DFT results

monoclinic C4H5LiO2 in C2/c, valence-band holes by r2SCAN with spin–orbit coupling => Seebeck coefficient at 900 K (doping 1e+18 per cm³) 729 μV/K, Seebeck coefficient at 900 K (doping 1e+19 per cm³) 531 μV/K, Seebeck coefficient at 900 K (doping 1e+20 per cm³) 333 μV/K, Seebeck coefficient at 900 K (doping 1e+21 per cm³) 138 μV/K
NiP2Se6 in C2, electrons by HSE06 with spin–orbit coupling => Seebeck coefficient at 900 K (doping 1e+18 per cm³) 20 μV/K, Seebeck coefficient at 900 K (doping 1e+19 per cm³) -197 μV/K, Seebeck coefficient at 900 K (doping 1e+20 per cm³) -338 μV/K, Seebeck coefficient at 900 K (doping 1e+21 per cm³) -155 μV/K
tetragonal ordered Ga0.5Al0.5P in P-4m2, n-type carriers by r2SCAN with spin–orbit coupling => Seebeck coefficient at 900 K (doping 1e+18 per cm³) -675 μV/K, Seebeck coefficient at 900 K (doping 1e+19 per cm³) -477 μV/K, Seebeck coefficient at 900 K (doping 1e+20 per cm³) -283 μV/K, Seebeck coefficient at 900 K (doping 1e+21 per cm³) -121 μV/K
monoclinic GePtS3 in C2/m, valence-band holes by HSE06 with spin–orbit coupling => Seebeck coefficient at 900 K (doping 1e+18 per cm³) 657 μV/K, Seebeck coefficient at 900 K (doping 1e+19 per cm³) 459 μV/K, Seebeck coefficient at 900 K (doping 1e+20 per cm³) 265 μV/K, Seebeck coefficient at 900 K (doping 1e+21 per cm³) 106 μV/K